At the EAM (force field) level, orthorhombic AgCo4 (space group Immm, No. 71) shows a unit-cell volume (10 atoms) of 125.2 Å³. According to DFT-r2SCAN, monoclinic MgCu3LiSi2S7 (space group Cc, No. 9) has a unit cell volume of 1033 Å³ and a number of atoms in the cell of 56. According to HSE06+D3(BJ), triclinic SeOF2 (space group P1, No. 1) has a unit-cell volume (4 atoms) of 69.83 Å³. According to PET-MAD-S 1.6 (machine-learned potential), orthorhombic ordered Si0.5Ge0.5 (space group Fmmm, No. 69) has a volume of the unit cell of 362.2 Å³ and a number of atoms in the cell of 16. At the PET-MAD-S 1.6 (machine-learned potential) level, rhombohedral HgNa3F6 (space group R3, No. 146) shows a unit cell volume (hexagonal axes, 30 atoms) of 426.3 Å³. At the DFT-r2SCAN level, Mg4Pd4Si3 (space group C2/c) shows a volume of the unit cell of 729.1 Å³ and a number of atoms in the cell of 44. At the DFT-PBE level, double perovskite NbLuBa2O6 shows a cell volume of 599.5 Å³ and a number of atoms in the cell of 40. According to r2SCAN+D3(BJ)+SOC, Mg2Zn2SSe3 (space group R3m) has a cell volume V (hexagonal axes) of 556.6 Å³ and a number of atoms in the cell of 24. At the HSE06+D3 level, orthorhombic SnAg2TeSe2 (space group Cmc21, No. 36) shows a volume of the conventional unit cell of 680.2 Å³ and a number of atoms in the cell of 24. At the DFT-r2SCAN level, wurtzite ZnTe (space group P63mc) shows a unit-cell volume of 114.3 Å³, a number of formula units Z of 2 and a volume per atom of 28.58 Å³. According to r2SCANh, Ag16Cd8Si7CS32 (space group Cm) has a conventional cell volume (128 atoms) of 2802 Å³ and a volume per atom of 21.89 Å³. According to AM05, monoclinic NaHClBr (space group Cm, No. 8) has a cell volume (8 atoms) of 217.2 Å³ and a volume per atom of 27.15 Å³. At the DFT-r2SCAN level, cubic Al2Y6C (space group Fm-3m, No. 225) shows a unit cell volume of 914.1 Å³ and a number of formula units Z of 4. At the vdW-DF3-opt2 level, tetragonal Ir3Ti2Mg (space group P4/mmm, No. 123) shows a unit-cell volume of 89.85 Å³ and a number of formula units Z of 1. According to r2SCAN+rVV10, tetragonal Pb2Ba3O3 (space group I4/mmm, No. 139) has a unit-cell volume (Z = 2) of 380.2 Å³. According to SCAN, hexagonal In2SrAs2 (space group P63/mmc, No. 194) has a unit-cell volume of 282.5 Å³ and a number of atoms in the cell of 10. At the rVV10 level, rhombohedral AlGaEu2 (space group R3m, No. 160) shows a volume of the unit cell (hexagonal axes) of 340.9 Å³ and a number of formula units Z of 3. At the r2SCAN+rVV10 level, TiRhCu2 (space group I4/mmm) shows a unit cell volume of 102.7 Å³ and a number of atoms in the cell of 8. At the BEEF-vdW level, tetragonal Bi4SrO6Br2 (space group I4/mmm, No. 139) shows a conventional cell volume of 557.4 Å³ and a number of atoms in the cell of 26. According to DFT-r2SCAN, Ta5Sb4 (space group I4/m) has a unit-cell volume of 379.3 Å³ and a number of formula units Z of 2. According to DFT-PBEsol, orthorhombic Pb2NiCu2Ag3 (space group Amm2, No. 38) has a cell volume (16 atoms) of 273.7 Å³. At the DFT-r2SCAN level, tetragonal ReThSi3 (space group I4mm, No. 107) shows a volume of the unit cell of 184.2 Å³ and a number of atoms in the cell of 10. At the DFT-PBEsol level, Sn2ZrTiO6 (space group P4mm) shows a cell volume (10 atoms) of 133.7 Å³. At the r2SCAN+D3(BJ) level, PN2F5 (space group Immm) (remark: doubtful: two programs disagree under rev-vdW-DF2) shows a unit cell volume of 222.8 Å³, a number of formula units Z of 2 and a volume per atom of 13.92 Å³.